We ran r2SCAN + spin-orbit coupling on electron transport in cubic KZnF3 and found that its Seebeck coefficient at 300 K (doping 1e+18 per cm³) is -394 μV/K, its Seebeck coefficient at 300 K (doping 1e+19 per cm³) is -204 μV/K and its Seebeck coefficient at 300 K (doping 1e+20 per cm³) is -64 μV/K.
We ran r2SCAN + spin-orbit coupling on electron transport in elpasolite Cs2NaBiCl6 and found that its Seebeck coefficient at 300 K (doping 1e+18 per cm³) is -569 μV/K, its Seebeck coefficient at 300 K (doping 1e+19 per cm³) is -372 μV/K, its Seebeck coefficient at 300 K (doping 1e+20 per cm³) is -194 μV/K and its Seebeck coefficient at 300 K (doping 1e+21 per cm³) is -84 μV/K.
We ran HSE06 + spin-orbit coupling on holes in BiB4O6(OH)3 (P-1) and found that its Seebeck coefficient at 300 K (doping 1e+18 per cm³) is 679 μV/K, its Seebeck coefficient at 300 K (doping 1e+19 per cm³) is 481 μV/K, its Seebeck coefficient at 300 K (doping 1e+20 per cm³) is 282 μV/K and its Seebeck coefficient at 300 K (doping 1e+21 per cm³) is 88 μV/K.
We ran r2SCAN + spin-orbit coupling on holes in BiTeS (C2/m) (remark: The undoped crystal's own electrons and holes change the coefficient by 10 μV/K or more up to 10²⁰ per cm³ at 300 K, up to 10²⁰ at 600 K and up to 10²¹ at 900 K, and the second set's often at heavier doping and lower temperature too. Those values, of which some even have their sign reversed, hang on the overlap, and on giving electrons and holes the same relaxation time. r2SCAN can close a real gap. HSE06 gives these bands no gap) and found that its Seebeck coefficient at 300 K (doping 1e+18 per cm³) is -77 μV/K, its Seebeck coefficient at 300 K (doping 1e+19 per cm³) is -74 μV/K, its Seebeck coefficient at 300 K (doping 1e+20 per cm³) is -32 μV/K and its Seebeck coefficient at 300 K (doping 1e+21 per cm³) is 19 μV/K.
When holes in Nd2O2(O2) (C2/m, no. 12) is calculated with r2SCAN + spin-orbit coupling, the Seebeck coefficient at 300 K (doping 1e+18 per cm³) is 679 μV/K, the Seebeck coefficient at 300 K (doping 1e+19 per cm³) is 481 μV/K, the Seebeck coefficient at 300 K (doping 1e+20 per cm³) is 290 μV/K and the Seebeck coefficient at 300 K (doping 1e+21 per cm³) is 138 μV/K.
When electron transport in Al2SbAs (I-42d, no. 122) is calculated with r2SCAN + spin-orbit coupling, the Seebeck coefficient at 300 K (doping 1e+18 per cm³) is -477 μV/K, the Seebeck coefficient at 300 K (doping 1e+19 per cm³) is -281 μV/K, the Seebeck coefficient at 300 K (doping 1e+20 per cm³) is -112 μV/K and the Seebeck coefficient at 300 K (doping 1e+21 per cm³) is -31 μV/K.
When electron transport in BaSrNb4O12 (P4/mmm, no. 123) is calculated with HSE06 + spin-orbit coupling, the Seebeck coefficient at 300 K (doping 1e+18 per cm³) is -527 μV/K, the Seebeck coefficient at 300 K (doping 1e+19 per cm³) is -333 μV/K, the Seebeck coefficient at 300 K (doping 1e+20 per cm³) is -166 μV/K and the Seebeck coefficient at 300 K (doping 1e+21 per cm³) is -59 μV/K.
We ran HSE06 + spin-orbit coupling on electron transport in Sr4Sn4O11 (Pm, no. 6) and found that its Seebeck coefficient at 300 K (doping 1e+18 per cm³) is -363 μV/K, its Seebeck coefficient at 300 K (doping 1e+19 per cm³) is -177 μV/K and its Seebeck coefficient at 300 K (doping 1e+20 per cm³) is -52 μV/K.
When electron transport in Be2TeSe (P-4m2, no. 115) is calculated with HSE06 + spin-orbit coupling, the Seebeck coefficient at 300 K (doping 1e+18 per cm³) is -360 μV/K, the Seebeck coefficient at 300 K (doping 1e+19 per cm³) is -176 μV/K and the Seebeck coefficient at 300 K (doping 1e+20 per cm³) is -67 μV/K.
We ran r2SCAN + spin-orbit coupling on electron transport in wurtzite MgSe (P6_3mc, no. 186) and found that its Seebeck coefficient at 300 K (doping 1e+18 per cm³) is -299 μV/K, its Seebeck coefficient at 300 K (doping 1e+19 per cm³) is -125 μV/K and its Seebeck coefficient at 300 K (doping 1e+20 per cm³) is -33 μV/K.
When holes in Sn5TeS4 (C2/m, no. 12) is calculated with HSE06 + spin-orbit coupling, the Seebeck coefficient at 300 K (doping 1e+19 per cm³) is 111 μV/K and the Seebeck coefficient at 300 K (doping 1e+20 per cm³) is 45 μV/K.
When holes in CaPt3O6 (Cmmm, no. 65) is calculated with HSE06 + spin-orbit coupling, the Seebeck coefficient at 300 K (doping 1e+18 per cm³) is 682 μV/K, the Seebeck coefficient at 300 K (doping 1e+19 per cm³) is 483 μV/K, the Seebeck coefficient at 300 K (doping 1e+20 per cm³) is 282 μV/K and the Seebeck coefficient at 300 K (doping 1e+21 per cm³) is 65 μV/K.
We ran HSE06 + spin-orbit coupling on electrons in AgNbO3 (Pm-3m) and found that its Seebeck coefficient at 300 K (doping 1e+18 per cm³) is -580 μV/K, its Seebeck coefficient at 300 K (doping 1e+19 per cm³) is -383 μV/K, its Seebeck coefficient at 300 K (doping 1e+20 per cm³) is -198 μV/K and its Seebeck coefficient at 300 K (doping 1e+21 per cm³) is -62 μV/K.
When holes in Ba3SiS5 (I4/mcm) is calculated with HSE06 + spin-orbit coupling, the Seebeck coefficient at 300 K (doping 1e+18 per cm³) is 464 μV/K, the Seebeck coefficient at 300 K (doping 1e+19 per cm³) is 272 μV/K, the Seebeck coefficient at 300 K (doping 1e+20 per cm³) is 131 μV/K and the Seebeck coefficient at 300 K (doping 1e+21 per cm³) is 49 μV/K.
When holes in KCuZrSe3 (Cmcm, no. 63) is calculated with HSE06 + spin-orbit coupling, the Seebeck coefficient at 300 K (doping 1e+18 per cm³) is 453 μV/K, the Seebeck coefficient at 300 K (doping 1e+19 per cm³) is 261 μV/K, the Seebeck coefficient at 300 K (doping 1e+20 per cm³) is 98 μV/K and the Seebeck coefficient at 300 K (doping 1e+21 per cm³) is 31 μV/K.
When electron transport in Sr2BiVO6 (Cmc2_1, no. 36) is calculated with r2SCAN + spin-orbit coupling, the Seebeck coefficient at 300 K (doping 1e+18 per cm³) is -611 μV/K, the Seebeck coefficient at 300 K (doping 1e+19 per cm³) is -413 μV/K, the Seebeck coefficient at 300 K (doping 1e+20 per cm³) is -216 μV/K and the Seebeck coefficient at 300 K (doping 1e+21 per cm³) is -31 μV/K.
We ran HSE06 + spin-orbit coupling on electrons in half-Heusler ScNiBi (F-43m) and found that its Seebeck coefficient at 300 K (doping 1e+18 per cm³) is -156 μV/K, its Seebeck coefficient at 300 K (doping 1e+19 per cm³) is -373 μV/K, its Seebeck coefficient at 300 K (doping 1e+20 per cm³) is -196 μV/K and its Seebeck coefficient at 300 K (doping 1e+21 per cm³) is -52 μV/K.
When holes in Y3CuSnS7 (P6_3, no. 173) is calculated with r2SCAN + spin-orbit coupling, the Seebeck coefficient at 300 K (doping 1e+18 per cm³) is 555 μV/K, the Seebeck coefficient at 300 K (doping 1e+19 per cm³) is 359 μV/K, the Seebeck coefficient at 300 K (doping 1e+20 per cm³) is 178 μV/K and the Seebeck coefficient at 300 K (doping 1e+21 per cm³) is 39 μV/K.
We ran HSE06 + spin-orbit coupling on holes in LaInTeO6 (P-31c, no. 163) (remark: The holes are so heavy that they may hop rather than move in bands, which the calculation assumes) and found that its Seebeck coefficient at 300 K (doping 1e+18 per cm³) is 781 μV/K, its Seebeck coefficient at 300 K (doping 1e+19 per cm³) is 583 μV/K, its Seebeck coefficient at 300 K (doping 1e+20 per cm³) is 385 μV/K and its Seebeck coefficient at 300 K (doping 1e+21 per cm³) is 188 μV/K.
We ran HSE06 + spin-orbit coupling on holes in Li8N2Se (I4_1md, no. 109) and found that its Seebeck coefficient at 300 K (doping 1e+18 per cm³) is 734 μV/K, its Seebeck coefficient at 300 K (doping 1e+19 per cm³) is 536 μV/K, its Seebeck coefficient at 300 K (doping 1e+20 per cm³) is 344 μV/K and its Seebeck coefficient at 300 K (doping 1e+21 per cm³) is 176 μV/K.
When holes in AgGa3As2Se2 (P-4m2, no. 115) is calculated with r2SCAN + spin-orbit coupling (remark: The undoped crystal's own electrons and holes change the coefficient by 10 μV/K or more up to 10¹⁸ per cm³ at 600 K and up to 10¹⁹ at 900 K, and the second set's often at heavier doping and lower temperature too. Those values, of which some even have their sign reversed, hang on the gap, and on giving electrons and holes the same relaxation time. r2SCAN usually makes a gap too narrow. HSE06 gives these bands a gap of 0.87 eV), the Seebeck coefficient at 300 K (doping 1e+18 per cm³) is 474 μV/K, the Seebeck coefficient at 300 K (doping 1e+19 per cm³) is 297 μV/K, the Seebeck coefficient at 300 K (doping 1e+20 per cm³) is 157 μV/K and the Seebeck coefficient at 300 K (doping 1e+21 per cm³) is 60 μV/K.
When electrons in Li8SnO6 (R-3) is calculated with HSE06 + spin-orbit coupling, the Seebeck coefficient at 300 K (doping 1e+18 per cm³) is -428 μV/K, the Seebeck coefficient at 300 K (doping 1e+19 per cm³) is -235 μV/K and the Seebeck coefficient at 300 K (doping 1e+20 per cm³) is -81 μV/K.
When electron transport in Ca2ZrSi4O12 (P2_1/m, no. 11) is calculated with r2SCAN + spin-orbit coupling, the Seebeck coefficient at 300 K (doping 1e+18 per cm³) is -595 μV/K, the Seebeck coefficient at 300 K (doping 1e+19 per cm³) is -400 μV/K, the Seebeck coefficient at 300 K (doping 1e+20 per cm³) is -226 μV/K and the Seebeck coefficient at 300 K (doping 1e+21 per cm³) is -92 μV/K.
When holes in SrY2F8 (C2/m, no. 12) is calculated with r2SCAN + spin-orbit coupling (remark: The holes are so heavy that they may hop rather than move in bands, which the calculation assumes), the Seebeck coefficient at 300 K (doping 1e+18 per cm³) is 744 μV/K, the Seebeck coefficient at 300 K (doping 1e+19 per cm³) is 546 μV/K, the Seebeck coefficient at 300 K (doping 1e+20 per cm³) is 350 μV/K and the Seebeck coefficient at 300 K (doping 1e+21 per cm³) is 167 μV/K.
We ran r2SCAN + spin-orbit coupling on electron transport in laurionite-type Sr(OH)I and found that its Seebeck coefficient at 300 K (doping 1e+18 per cm³) is -348 μV/K, its Seebeck coefficient at 300 K (doping 1e+19 per cm³) is -164 μV/K and its Seebeck coefficient at 300 K (doping 1e+20 per cm³) is -46 μV/K.
We ran r2SCAN + spin-orbit coupling on holes in Sr5Sn3 (I4/mcm, no. 140) (remark: The undoped crystal's own electrons and holes change the coefficient by 10 μV/K or more up to 10²¹ per cm³ at 300 K, up to 10²¹ at 600 K and up to 10²¹ at 900 K, and the second set's often at heavier doping and lower temperature too. Those values, of which some even have their sign reversed, hang on the overlap, and on giving electrons and holes the same relaxation time. r2SCAN can close a real gap. HSE06 gives these bands no gap) and found that its Seebeck coefficient at 300 K (doping 1e+18 per cm³) is -9 μV/K, its Seebeck coefficient at 300 K (doping 1e+20 per cm³) is 23 μV/K and its Seebeck coefficient at 300 K (doping 1e+21 per cm³) is 50 μV/K.
When electron transport in ZrTi2Ni4As4 (Pm, no. 6) is calculated with HSE06 + spin-orbit coupling, the Seebeck coefficient at 300 K (doping 1e+18 per cm³) is 0 μV/K, the Seebeck coefficient at 300 K (doping 1e+19 per cm³) is -1 μV/K, the Seebeck coefficient at 300 K (doping 1e+20 per cm³) is -6 μV/K and the Seebeck coefficient at 300 K (doping 1e+21 per cm³) is -22 μV/K.
We ran HSE06 + spin-orbit coupling on holes in Ba3V2S8 (R-3m, no. 166) and found that its Seebeck coefficient at 300 K (doping 1e+18 per cm³) is 515 μV/K, its Seebeck coefficient at 300 K (doping 1e+19 per cm³) is 317 μV/K, its Seebeck coefficient at 300 K (doping 1e+20 per cm³) is 126 μV/K and its Seebeck coefficient at 300 K (doping 1e+21 per cm³) is 72 μV/K.
We ran HSE06 + spin-orbit coupling on electron transport in YGaI (P-3m1, no. 164) and found that its Seebeck coefficient at 300 K (doping 1e+18 per cm³) is -62 μV/K, its Seebeck coefficient at 300 K (doping 1e+19 per cm³) is -62 μV/K, its Seebeck coefficient at 300 K (doping 1e+20 per cm³) is -60 μV/K and its Seebeck coefficient at 300 K (doping 1e+21 per cm³) is -26 μV/K.
We ran r2SCAN + spin-orbit coupling on electron transport in Ruddlesden–Popper Nd2Ti2O5S2 (remark: The undoped crystal's own electrons and holes change the coefficient by 10 μV/K or more up to 10¹⁸ per cm³ at 900 K, and the second set's often at heavier doping and lower temperature too. Those values hang on the gap, and on giving electrons and holes the same relaxation time. r2SCAN usually makes a gap too narrow. In the DFT code and without spin-orbit coupling, HSE06 gives these bands a gap of 2.02 eV) and found that its Seebeck coefficient at 300 K (doping 1e+18 per cm³) is -567 μV/K, its Seebeck coefficient at 300 K (doping 1e+19 per cm³) is -369 μV/K, its Seebeck coefficient at 300 K (doping 1e+20 per cm³) is -177 μV/K and its Seebeck coefficient at 300 K (doping 1e+21 per cm³) is -33 μV/K.
When electrons in orthorhombic ZnGeN2 (Pna21) is calculated with r2SCAN + spin-orbit coupling, the Seebeck coefficient at 300 K (doping 1e+18 per cm³) is -288 μV/K, the Seebeck coefficient at 300 K (doping 1e+19 per cm³) is -117 μV/K and the Seebeck coefficient at 300 K (doping 1e+20 per cm³) is -31 μV/K.
When electron transport in BaCa2MgSi2O8 (P-3, no. 147) is calculated with r2SCAN + spin-orbit coupling, the Seebeck coefficient at 300 K (doping 1e+18 per cm³) is -389 μV/K, the Seebeck coefficient at 300 K (doping 1e+19 per cm³) is -200 μV/K and the Seebeck coefficient at 300 K (doping 1e+20 per cm³) is -57 μV/K.